First-principles data

Ca3Au2Al7 (R-3m)
functional: r2SCAN
spectral position of the reflectivity minimum: 450 nm
reflectivity at the dip wavelength: 57 %

BiLa₆Se₅ (C2/m, #12)
functional: r²SCAN+rVV10
spectral position of the reflectivity minimum: 650 nm
reflectivity at the dip wavelength: 13 %

PdBaSb (I4₁md, #109)
functional: r²SCAN+rVV10
spectral position of the reflectivity minimum: 430 nm
reflectivity at the dip wavelength: 25 %

AlYb₂Si₂ (P4/mbm, #127)
functional: r2SCAN
spectral position of the reflectivity minimum: 580 nm
reflectivity at the dip wavelength: 42 %

La2AuGe3 (C2/m)
functional: r2SCAN
spectral position of the reflectivity minimum: 500 nm
reflectivity at the dip wavelength: 45 %

Bi₂RuSc₆ (P6̄2m, #189)
functional: r2SCAN
spectral position of the reflectivity minimum: 600 nm
reflectivity at the dip wavelength: 36 %

SrMgGe3 (Cmcm)
functional: r2SCAN
spectral position of the reflectivity minimum: 660 nm
reflectivity at the dip wavelength: 36 %

Zn₂NiTi₃ (P4/mmm, #123)
functional: r2SCAN
spectral position of the reflectivity minimum: 390 nm
reflectivity at the dip wavelength: 46 %